Calculations on Ti$_6$GaC (space group R$\bar{3}$, rhombohedral) with r2SCAN (remark: doubtful) yield a phonon-limited basal-plane resistivity at room temperature of 147.9 μΩ-cm, an e-ph resistivity at room temperature (I ∥ c) of 79.30 μΩ-cm, an electron-phonon mass enhancement parameter λ of 0.526 and an electron mean free path (EMFP) at room temperature of 1.980 nm.

Calculations on Ba$_2$DySbO$_6$ (space group Fm$\bar{3}$m, cubic) with r2SCAN yield an electronic part of the relative permittivity (ε$_{el}$) of 3.97, a phonon contribution to the static permittivity of 17.8, a refraction index of 1.99, a birefringence of 0.000, a reflectance in the transparent region below the gap of 0.110 and an electronic part of the polarisability (α$_{el}$) of 17.8 Å³ per formula unit.

With r2SCAN+rVV10, we obtain for CsAgZnCl$_4$ (space group P2$_1$/m, monoclinic) an energy above the convex hull of 19 meV/atom, an E$_{coh}$ per atom of 3.06 eV/atom and a density of 3.93 g/cm^3.

With r2SCAN, we obtain for CuAg$_5$Au$_2$ (space group Pbam, orthorhombic) a reflectivity at 450 nm of 57 %, a reflectivity at 550 nm of 81 %, a reflectivity at 633 nm of 93 % and a reflectivity at 650 nm of 94 %.

With r2SCAN, we obtain for La3Mg2Au3Al (space group Amm2) an aluminum 3p occupation number per atom of 2.5 and an Al 3p-band center vs. E$_F$ (occupied states) of -2.23 eV.

Calculations on TiCuGa2 (space group Cmcm) with PBEsol yield a N(E) within ~0.2 eV of E$_F$ of 0.661 states/eV per atom, a Hill shear modulus of 51.79 GPa, a Hill-averaged Young's modulus of 136.9 GPa, an isotropic Poisson ratio (VRH) of 0.322, a longitudinal wave speed c$_L$ in a polycrystal of 5.230 km s⁻¹ and a speed of sound (shear waves, polycrystal) of 2.682 km s⁻¹.

With r2SCAN, we obtain for LaCuIn (space group P$\bar{6}$2m, hexagonal) a plasma frequency along the a axis of 2.2 eV and a c-axis plasma frequency of 3.2 eV.

Calculations on Sn on Bi's site in Rb2Bi2(SeO3)3F2 (space group Cm) (site 2a at 0.71 0 0.18, in the growth that favours it most) with r2SCAN with HSE06 band edges yield a formation energy at the VBM for charge state +1 of -1.36 eV, a formation energy at the VBM for charge state 0 of 1.75 eV and a formation energy at the VBM for charge state -1 of 3.68 eV.

Calculations on Tl$_2$PbPaBr$_8$ (space group P2/m, monoclinic) with r2SCAN+rVV10 shifted to the HSE06 gap yield a 589 nm refractive index along an indicatrix axis inclined at 36° to a of 1.86, a b-axis refractive index at 589 nm of 1.94 and a refractive index n for 589 nm light polarised at 36° to the c axis of 2.02.

Calculations on the 193Ir Mössbauer spectrum of FeRh$_2$Ir (space group Cmmm, orthorhombic) with r2SCAN yield an isomer shift (IS) at the Ir site relative to Ir metal of 0.77 mm/s.

Calculations on the (010) surface of Ba3In2(AsO4)4 (space group P21/c) with r2SCAN yield a surface formation energy of 0.7 J m⁻².

With r2SCAN, we obtain for CaSbF$_5$ (space group Cc, monoclinic) an energy separation ΔE to the next valence band of 0.14 eV.

Calculations on a (001) slab of La$_{10}$C$_4$I$_{15}$ (space group P$\bar{1}$, triclinic) with r2SCAN+rVV10 yield a surface formation energy of 0.2 J m⁻².

Calculations on V$_\text{Mg}$ in MgP$_2$O$_6$ (space group C2/c, monoclinic) (Wyckoff position 4c at (0.25, 0.25, 0), growth conditions giving the defect its lowest formation energy) with r2SCAN with HSE06 band edges (remark: further charges may be stable) yield a ΔH$_f$ (E$_F$ = E$_{VBM}$ + E$_g$/2) of 0.50 eV.

With r2SCAN, we obtain for AgZnAl$_2$ (space group R3m, rhombohedral) a hyperbolic spectral bandwidth Δ(ħω) of 0.00 eV and an average imaginary part of the interband relative permittivity (800–2500 nm) of 100.

Calculations on CaHf(PO$_4$)$_2$ (space group C2/m, monoclinic) with r2SCAN yield a shear modulus G of 49.7 GPa, a Young's modulus (Y) of 121 GPa, a Poisson ratio of 0.22, a density of 4.33 g/cm^3, a bulk modulus of 63.1 GPa and a universal anisotropy of 1.0.